First-principles data

Task: estimate the r²SCAN+U result for NaNi(SO4)F·2H2O [P21/m, No. 11].
Answer: phonon entropy Sph(50 K) 17 J/(mol K), phonon entropy Sph(100 K) 60 J/(mol K), phonon entropy Sph(200 K) 147 J/(mol K), phonon entropy Sph(298 K) 221 J/(mol K), phonon entropy Sph(600 K) 389 J/(mol K) and phonon entropy Sph(1000 K) 535 J/(mol K)

Task: estimate the DFT-r2SCAN result for Hf4CoS8 [C2/m, No. 12].
Answer: formation energy relative to the convex hull 45 meV per atom, crystal binding energy relative to isolated atoms 5.76 eV per atom, total density of states (TDOS) at EF 0.30 per eV per atom, Sommerfeld constant without mass enhancement 9.2 mJ/(mol K²), mass per unit volume 6.55 g/cm³ and formation energy with SOC -1.618 eV per atom

Q: What does DFT-r2SCAN give for PdPt5Sb2 [Pbam]?
A: The formation energy relative to the convex hull is 101 meV per atom, the crystal binding energy relative to isolated atoms is 4.89 eV per atom, the total density of states (TDOS) at EF is 0.47 per eV per atom, the Sommerfeld constant without mass enhancement is 8.96 mJ/(mol K²), the mass per unit volume is 16.05 g/cm³ and the formation energy with SOC is -0.151 eV per atom.

Task: estimate the PBEsol+DMFT at 600 K with a fixed double counting result for MgTi2CN2 [P-3m1].
Answer: spectral weight on magnetic ions normalised to the total at the poorer edge of the DMFT energy gap, assigned 0 if there is no gap or a broad band sets it 0.00 % and electronic heat capacity coefficient by DMFT 1.2 mJ/(mol K²)

Task: estimate the DFT-r2SCAN result for NiRh2Sb [Pmmn, No. 59].
Answer: formation energy relative to the convex hull 53 meV per atom, crystal binding energy relative to isolated atoms 4.75 eV per atom, total density of states (TDOS) at EF 0.72 per eV per atom, Sommerfeld constant without mass enhancement 6.80 mJ/(mol K²), mass per unit volume 11.11 g/cm³ and formation energy with SOC -0.223 eV per atom

Task: estimate the r²SCAN+rVV10, harmonic result for Ga2InTe3 [C2/m, No. 12].
Answer: upper bound over lower bound of the lowest forbidden phonon frequency range (DFT-r2SCAN, 1 if there is none) 1.08, E_ZPE (r2SCAN) 23.0 meV per atom and lattice vibrational entropy (r2SCAN, T = 298 K) 255.6 J/(mol K)

Q: What does PBEsol+DMFT give for TiRu2VN4 [P3m1, No. 156]?
A: The coefficient of the T-linear term in the electronic heat capacity is 9.360 mJ/(mol K²).

Q: What does PBEsol+DMFT give for InAlTi2N [P2/m, No. 10] (1 + 1 superlattice)?
A: The coefficient of the T-linear term in the electronic heat capacity is 6.715 mJ/(mol K²).

Task: estimate the r²SCAN+rVV10 result for PuCuTlSeS2 [P21/m, No. 11].
Answer: formation energy relative to the convex hull 42 meV per atom, crystal binding energy relative to isolated atoms 4.26 eV per atom, total density of states (TDOS) at EF 0.46 per eV per atom, Sommerfeld constant without mass enhancement 6.54 mJ/(mol K²), mass per unit volume 7.22 g/cm³ and formation energy with SOC -1.064 eV per atom

Q: What does r²SCAN+U give for W3O8 [Pbam, No. 55]?
A: The phonon entropy Sph(50 K) is 12 J/(mol K), the phonon entropy Sph(100 K) is 46 J/(mol K), the phonon entropy Sph(200 K) is 126 J/(mol K), the phonon entropy Sph(298 K) is 199 J/(mol K), the phonon entropy Sph(600 K) is 360 J/(mol K) and the phonon entropy Sph(1000 K) is 493 J/(mol K).

Q: What does DFT-r2SCAN give for La3Fe2C6 [P21/m]?
A: The formation energy relative to the convex hull is 48 meV per atom, the crystal binding energy relative to isolated atoms is 6.29 eV per atom, the total density of states (TDOS) at EF is 0.27 per eV per atom, the Sommerfeld constant without mass enhancement is 7.2 mJ/(mol K²) and the mass per unit volume is 6.04 g/cm³.

Q: What does DFT-r2SCAN give for In2Pt8As [P4/mmm, No. 123]?
A: The phonon entropy Sph(50 K) is 66 J/(mol K), the phonon entropy Sph(100 K) is 186 J/(mol K), the phonon entropy Sph(200 K) is 351 J/(mol K), the phonon entropy Sph(298 K) is 455 J/(mol K), the phonon entropy Sph(600 K) is 644 J/(mol K) and the phonon entropy Sph(1000 K) is 783 J/(mol K).

Task: estimate the DFT-r2SCAN result for NiAl alloyed with Ag at 4 of 10 Ni positions and Ga at 1 of 10 Al positions (remark: it fails the test of stability).
Answer: relative formation volume -8.64 %, heat of formation (ΔH_form) -0.365 eV/atom and E_hull (compound itself excluded from the hull) 0.11 eV/atom

Task: estimate the DFT-r2SCAN result for Zn2Au4Y [I4/mmm, No. 139].
Answer: formation energy relative to the convex hull 0.0 meV per atom, crystal binding energy relative to isolated atoms 3.51 eV per atom, total density of states (TDOS) at EF 0.41 per eV per atom, Sommerfeld constant without mass enhancement 6.72 mJ/(mol K²), mass per unit volume 13.23 g/cm³ and formation energy with SOC -0.565 eV per atom

Q: What does DFT-r2SCAN give for MgCrZn4 [F-43m]?
A: The formation energy relative to the convex hull is 37 meV per atom, the crystal binding energy relative to isolated atoms is 1.95 eV per atom, the total density of states (TDOS) at EF is 0.19 per eV per atom, the Sommerfeld constant without mass enhancement is 2.70 mJ/(mol K²) and the mass per unit volume is 6.15 g/cm³.

Q: What does DFT-r2SCAN give for ZrAuGe [Pnma]?
A: The formation energy relative to the convex hull is 38 meV per atom, the crystal binding energy relative to isolated atoms is 4.94 eV per atom, the total density of states (TDOS) at EF is 0.40 per eV per atom, the Sommerfeld constant without mass enhancement is 2.85 mJ/(mol K²), the mass per unit volume is 10.97 g/cm³ and the formation energy with SOC is -0.629 eV per atom.

Q: What does DFT-r2SCAN give for Cu4RhY [Cmmm, No. 65]?
A: The formation energy relative to the convex hull is 0.0 meV per atom, the crystal binding energy relative to isolated atoms is 4.51 eV per atom, the total density of states (TDOS) at EF is 0.32 per eV per atom, the Sommerfeld constant without mass enhancement is 4.62 mJ/(mol K²) and the mass per unit volume is 8.33 g/cm³.

Q: What does DFT-r2SCAN give for Y10Ge3Bi3 [P-62m, No. 189]?
A: The formation energy relative to the convex hull is 51 meV per atom, the crystal binding energy relative to isolated atoms is 4.59 eV per atom, the total density of states (TDOS) at EF is 0.66 per eV per atom, the Sommerfeld constant without mass enhancement is 24.8 mJ/(mol K²), the mass per unit volume is 6.63 g/cm³ and the formation energy with SOC is -0.848 eV per atom.

Q: What does DFT-r2SCAN give for Ta5As4 [I4/m, No. 87]?
A: The formation energy relative to the convex hull is 0.0 meV per atom, the crystal binding energy relative to isolated atoms is 6.29 eV per atom, the total density of states (TDOS) at EF is 0.29 per eV per atom, the Sommerfeld constant without mass enhancement is 6.21 mJ/(mol K²), the mass per unit volume is 12 g/cm³ and the formation energy with SOC is -0.603 eV per atom.

Task: estimate the DFT-PBEsol result for AlGa2InAs4 [I-4, No. 82].
Answer: lowest q = 0 optical phonon frequency ν_opt (minus sign if imaginary) 66.84 1/cm, mean linear thermal expansivity at room temperature 4.989 ×10⁻⁶ K⁻¹, Grüneisen constant γ at room temperature 0.620, Cp (300 K) 185.44 J/(mol K) and S at 298.15 K 265.52 J/(mol K)

Q: What does DFT-r2SCAN give for Sr2Zn4Ge3Bi [P-4m2, No. 115]?
A: The formation energy relative to the convex hull is 70 meV per atom, the crystal binding energy relative to isolated atoms is 2.71 eV per atom, the total density of states (TDOS) at EF is 0.18 per eV per atom, the Sommerfeld constant without mass enhancement is 4.1 mJ/(mol K²), the mass per unit volume is 6.50 g/cm³ and the formation energy with SOC is -0.359 eV per atom.

Q: What does PBEsol+DMFT give for NiGeSb [R-3m]?
A: The coefficient of the T-linear term in the electronic heat capacity is 2.382 mJ/(mol K²).

Q: What does DFT-r2SCAN give for strontium lutetium oxide (SrLu2O4) [Pnma, No. 62]?
A: The phonon entropy Sph(50 K) is 12.6 J/(mol K), the phonon entropy Sph(100 K) is 46.2 J/(mol K), the phonon entropy Sph(200 K) is 112.7 J/(mol K), the phonon entropy Sph(298 K) is 166.6 J/(mol K), the phonon entropy Sph(600 K) is 277.2 J/(mol K) and the phonon entropy Sph(1000 K) is 363.3 J/(mol K).

Q: What does r²SCAN+rVV10 give for Nb2AuSe4 [P3m1, No. 156]?
A: The formation energy relative to the convex hull is 116 meV per atom, the crystal binding energy relative to isolated atoms is 4.77 eV per atom, the total density of states (TDOS) at EF is 0.48 per eV per atom, the Sommerfeld constant without mass enhancement is 7.98 mJ/(mol K²), the mass per unit volume is 7.81 g/cm³ and the formation energy with SOC is -0.740 eV per atom.

Q: What does DFT-r2SCAN give for brannerite-type zinc metavanadate (ZnV2O6) [C2/m, No. 12]?
A: The heat capacity Cv at 50 K is 26.1 J/(mol K), the heat capacity Cv at 100 K is 69.3 J/(mol K), the heat capacity Cv at 200 K is 130.5 J/(mol K), the heat capacity Cv at 298 K is 163.8 J/(mol K), the heat capacity Cv at 600 K is 203.4 J/(mol K) and the heat capacity Cv at 1000 K is 216.0 J/(mol K).

Q: What does DFT-r2SCAN give for YZrZn [P4/nmm]?
A: The formation energy relative to the convex hull is 79 meV per atom, the crystal binding energy relative to isolated atoms is 3.94 eV per atom, the total density of states (TDOS) at EF is 0.97 per eV per atom, the Sommerfeld constant without mass enhancement is 6.84 mJ/(mol K²) and the mass per unit volume is 5.73 g/cm³.

Q: What does r²SCAN+rVV10 give for amorphous Ge15Se75Te10 (remark: a learned potential made the glass)?
A: The vibrational entropy at 300 K is 5.18 k_B per atom and the E_ZPE is 25.5 meV per atom.

Task: estimate the PBEsol+DMFT result for the Ta2TiGe6(001) surface [C222, No. 21] (6.7 Å film).
Answer: coefficient of the T-linear term in the electronic heat capacity 13.176 mJ/(mol K²)

Task: estimate the DFT-r2SCAN result for MoTa3 [P21/m, No. 11].
Answer: formation energy relative to the convex hull 10 meV per atom, crystal binding energy relative to isolated atoms 7.49 eV per atom, total density of states (TDOS) at EF 0.86 per eV per atom, Sommerfeld constant without mass enhancement 8.12 mJ/(mol K²), mass per unit volume 15.28 g/cm³ and formation energy with SOC -0.120 eV per atom

Task: estimate the DFT-r2SCAN result for TiScP2 [R-3m, No. 166].
Answer: formation energy relative to the convex hull 52 meV per atom, crystal binding energy relative to isolated atoms 5.32 eV per atom, total density of states (TDOS) at EF 0.54 per eV per atom, Sommerfeld constant without mass enhancement 5.08 mJ/(mol K²) and mass per unit volume 3.79 g/cm³

Q: What does DFT-r2SCAN give for Cu8K3Te2S4 [C2/m, No. 12]?
A: The formation energy relative to the convex hull is 3 meV per atom, the crystal binding energy relative to isolated atoms is 3.52 eV per atom, the total density of states (TDOS) at EF is 0.27 per eV per atom, the Sommerfeld constant without mass enhancement is 10.9 mJ/(mol K²), the mass per unit volume is 4.98 g/cm³ and the formation energy with SOC is -0.570 eV per atom.

Q: What does DFT-r2SCAN give for BiPdMg2 [P4/mmm, No. 123]?
A: The formation energy relative to the convex hull is 112 meV per atom, the crystal binding energy relative to isolated atoms is 2.84 eV per atom, the total density of states (TDOS) at EF is 0.35 per eV per atom, the Sommerfeld constant without mass enhancement is 3.32 mJ/(mol K²), the mass per unit volume is 7.17 g/cm³ and the formation energy with SOC is -0.368 eV per atom.